{"compound": "CaLaCu2", "space_group": "Amm2", "method": "r2SCAN", "ε_1 at 633 nm": -6.0, "imaginary part of the dielectric function at 633 nm": 9.1}
{"compound": "KHgI3·H2O", "space_group": "No. 33", "method": "r²SCAN+rVV10", "magnitude of the O quadrupole coupling constant [MHz]": 9.30, "highest O NQR frequency [MHz]": 2.54}
{"compound": "GaScBr6", "space_group": "No. 225", "method": "DD-r²SCANH", "computed smallest direct gap [eV]": 2.142}
{"compound": "YTlTe4", "space_group": "No. 125", "method": "AMSET (on r²SCAN's bands)", "electron mobility μ_n in the solar cell [cm² V⁻¹ s⁻¹]": 127.8, "hole drift mobility in the PV cell [cm² V⁻¹ s⁻¹]": 84.9}
{"compound": "Ti3TaN", "space_group": "Pm-3m", "method": "r2SCAN", "unscreened plasma energy of the conduction electrons [eV]": 4.38, "lowest bulk plasmon energy [eV]": 11.95, "plasmonic FOM (−Re ε/Im ε) at 633 nm": 0.02, "opaque-surface solar absorptance α_sol [%]": 42, "luminous transmittance T_lum for a 10 nm thin film [%]": 20, "mean imaginary part of the interband dielectric function from 800 to 2500 nm": 34}
{"compound": "Ir3MnNb2", "space_group": "No. 65", "system": "spin spiral with a rotation angle of 120°", "method": "PBEsol", "electronic density of states near the Fermi level (within about 0.4 eV) [states/eV per atom]": 0.691, "largest atomic spin magnetic moment [μB]": 0.854, "energy relative to the solution from a ferromagnetic initial guess [meV per Mn atom]": 31.97}
{"compound": "TaEu3As3O", "space_group": "No. 62", "method": "r²SCAN+rVV10", "Eu spin moment magnitude (with SOC) [μB]": 6.57, "total spin magnetic moment with spin-orbit coupling [μB per formula unit]": 20.91}
{"compound": "hexagonal Pt2B (0001)/tetragonal HfO2 (001) interface", "method": "r²SCAN+rVV10", "remark": "this method failed a lab check: work of separation", "interfacial work of separation [J/m^2]": 1.44}
{"compound": "zinc pyrovanadate", "space_group": "No. 2", "system": "(001) facet, 2 O termination above Zn, from the bulk band edges", "method": "r2SCAN", "CBM depth below vacuum [eV]": 5.0}
{"compound": "Rb2CmNb2O7", "space_group": "No. 63", "method": "r2SCAN", "4d-projected electron count per Nb site in the occupied bands": 2.7, "DOS-weighted average of E − E_F over occupied Nb 4d states [eV]": -6.49, "2p-projected electron count per O site in the occupied bands": 4.9, "DOS-weighted average of E − E_F over occupied O 2p states [eV]": -5.82}
{"compound": "Y4La2Sb3N2", "space_group": "No. 139", "method": "r²SCAN+rVV10", "Im ε_inter at ħω = 3 eV": 7.7, "Im ε_inter at ħω = 5 eV": 9.0}
{"compound": "Cs3InV2Cl9", "space_group": "C2/m", "method": "r²SCAN+U+rVV10", "energy above the convex hull [meV per atom]": 108, "theoretical density [g cm⁻³]": 3.65}
{"compound": "HgInPd10Se2", "space_group": "No. 139", "method": "PBEsol", "V/N [Å³ per atom]": 16}
{"compound": "Sr2Pd4GeBi3", "space_group": "No. 115", "method": "r2SCAN", "Sr 4d contribution to N(E_F) in states per eV per Sr atom": 0.42, "Pd 4d contribution to N(E_F) in states per eV per Pd atom": 0.34, "Ge 4s contribution to N(E_F) in states per eV per Ge atom": 0.12, "Ge 4p contribution to N(E_F) in states per eV per Ge atom": 0.52, "Bi 6s contribution to N(E_F) in states per eV per Bi atom": 0.048, "Bi 6p contribution to N(E_F) in states per eV per Bi atom": 0.61}
{"compound": "MgInSb", "space_group": "Pnma", "method": "r²SCAN+rVV10 shifted to the HSE06 gap", "n_∞": 5.24, "clamped-ion dielectric permittivity ε(∞)": 27.5, "real part of the complex refractive index at 589 nm": 5.03, "optical birefringence (λ → ∞)": 1.124, "Δn at 589 nm": 1.650, "lowest photon energy with direct absorption coefficient α_dir ≥ 1 μm⁻¹ [eV]": 0.69}
{"compound": "SnSi4O9", "space_group": "No. 5", "system": "under 3 GPa pressure", "method": "PBEsol", "hole eff. mass (directional harmonic avg.) [m_0]": 2.647}
{"compound": "PdLa3Ba", "space_group": "No. 107", "method": "PET-OMat-S (machine-learned potential)", "arithmetic mean of the Voigt and Reuss shear moduli [GPa]": 10.36, "aggregate Young's modulus Y (VRH) [GPa]": 27.22, "elastic constant C11 [GPa]": 46.44, "elastic constant C12 [GPa]": 19.89, "elastic constant C13 [GPa]": 15.55, "elastic constant C33 [GPa]": 30.68}
{"compound": "MnNi2Cl6", "space_group": "No. 164", "method": "r²SCAN+U+rVV10", "bulk elastic modulus [GPa]": 28}
{"compound": "half-Heusler TiFeTe", "system": "300 K", "method": "r2SCAN", "cutoff frequency for 50% of the phonon heat transport in 100 nm grains [cm⁻¹]": 115, "cutoff frequency for 90% of the phonon heat transport in 100 nm grains [cm⁻¹]": 256}
{"compound": "4H-SiC", "space_group": "P63mc", "system": "As on Si's site next to Mg on Si's site", "method": "HSE06", "total spin moment for q = +1 [μB]": 2, "total spin moment for q = 0 [μB]": 1, "total spin moment for q = -1 [μB]": 0}
{"compound": "CrGa2InSe6", "space_group": "No. 15", "method": "r2SCAN", "V_zz(In) [×10²¹ V/m²]": -7.05, "electric field gradient asymmetry η at the indium nucleus": 0.04, "magnitude of the In quadrupole coupling constant [MHz]": 132, "highest In NQR frequency [MHz]": 21.9, "V_zz(Ga) [×10²¹ V/m²]": 3.28, "electric field gradient asymmetry η at the gallium nucleus": 0.86}
{"compound": "indium nitride", "space_group": "No. 216", "system": "native In interstitial", "method": "r²SCAN with HSE06 band edges", "remark": "further charges may be stable", "E(+3/+2) - E_VBM [eV]": 0.42, "E_CBM - E(+3/+2) [eV]": 0.05, "E(+2/+1) - E_VBM [eV]": 0.45, "E_CBM - E(+2/+1) [eV]": 0.02, "E(+1/0) - E_VBM [eV]": 0.46, "E_CBM - E(+1/0) [eV]": 0.01}
{"compound": "Cu12Pt3Ni", "space_group": "No. 123", "method": "r2SCAN", "3d-projected electron count per Ni site in the occupied bands": 9.0, "DOS-weighted average of E − E_F over occupied Ni 3d states [eV]": -1.18, "5d-projected electron count per Pt site in the occupied bands": 9.3, "DOS-weighted average of E − E_F over occupied Pt 5d states [eV]": -3.17, "3d-projected electron count per Cu site in the occupied bands": 9.8, "DOS-weighted average of E − E_F over occupied Cu 3d states [eV]": -2.57}
{"compound": "sulfur trioxide", "space_group": "No. 14", "system": "(10-1) facet, 2 O termination above S, from the bulk band edges", "method": "HSE06", "CBM depth below vacuum [eV]": 3.0}